Simulation summary

orthorhombic scandium silicide (Sc5Si6) in Cmmm
functional: DFT (r2SCAN)
cell volume (Z = 2): 390.7 Å³

rhombohedral titanium vanadium carbide (TiVC2) in R-3m
functional: hybrid DFT (HSE06)
unit cell volume (hexagonal axes, Z = 3): 111.1 Å³
volume per atom: 9.262 Å³